First-principles data

Compound  Symmetry  Method  Net moment [μB/atom]
rhombohedral K2RhOs3O12  No. 166  r²SCAN  0.00